{"formula": "Pd₇Se₂", "sg": "No. 14", "xc": "r2SCAN meta-GGA", "cell volume [Å³]": 284.6, "number of atoms in the cell": 18, "volume per atom [Å³]": 15.81}
{"formula": "Y₂Se₂S", "sg": "No. 12", "xc": "r2SCAN+rVV10", "cell volume [Å³]": 562.6, "number of atoms in the cell": 20}